Calculated properties

Y4RhIr3 in #123 | r²SCAN | formation energy relative to the convex hull: 2 meV atom⁻¹ | cohesive energy (E_coh): 6.29 eV/atom | DOS(E_F): 0.30 per eV per atom | γ_bare: 5.68 mJ/(mol K²) | density: 10.77 g/cc | formation energy per atom including spin-orbit coupling: -0.853 eV/atom
Mg6AlSn in #123 | r²SCAN | formation energy relative to the convex hull: 37 meV atom⁻¹ | cohesive energy (E_coh): 2.21 eV/atom | DOS(E_F): 0.37 per eV per atom | γ_bare: 6.96 mJ/(mol K²) | density: 2.82 g/cc | formation energy per atom including spin-orbit coupling: -0.066 eV/atom
Sr5Bi3 in #193 | r2SCAN+rVV10 | formation energy relative to the convex hull: 0.0 meV atom⁻¹ | cohesive energy (E_coh): 3.27 eV/atom | DOS(E_F): 0.05 per eV per atom | γ_bare: 0.96 mJ/(mol K²) | density: 5.84 g/cc | formation energy per atom including spin-orbit coupling: -1.074 eV/atom; vs expt.: density = 5.77 g/cm³ (Mn5Si3 type, X-ray diffraction)
SrAg2GeSi in #107 | r²SCAN | formation energy relative to the convex hull: 10 meV atom⁻¹ | cohesive energy (E_coh): 3.55 eV/atom | DOS(E_F): 0.28 per eV per atom | γ_bare: 3.30 mJ/(mol K²) | density: 6.44 g/cc
Ba2IrPdN in #123 | r2SCAN+rVV10 | formation energy relative to the convex hull: 41 meV atom⁻¹ | cohesive energy (E_coh): 4.87 eV/atom | DOS(E_F): 0.46 per eV per atom | γ_bare: 5.45 mJ/(mol K²) | density: 8.00 g/cc | formation energy per atom including spin-orbit coupling: -0.612 eV/atom
Y3Co3Al4 in #62 | r²SCAN | formation energy relative to the convex hull: 37 meV atom⁻¹ | cohesive energy (E_coh): 4.49 eV/atom | DOS(E_F): 0.67 per eV per atom | γ_bare: 15.8 mJ/(mol K²) | density: 5.10 g/cc
LaYInAl in #99 | r²SCAN | formation energy relative to the convex hull: 65 meV atom⁻¹ | cohesive energy (E_coh): 4.03 eV/atom | DOS(E_F): 0.53 per eV per atom | γ_bare: 4.96 mJ/(mol K²) | density: 5.66 g/cc
Y6Sn5 in Ibam | r²SCAN | formation energy relative to the convex hull: 25 meV atom⁻¹ | cohesive energy (E_coh): 4.59 eV/atom | DOS(E_F): 0.58 per eV per atom | γ_bare: 15.0 mJ/(mol K²) | density: 6.05 g/cc | formation energy per atom including spin-orbit coupling: -0.862 eV/atom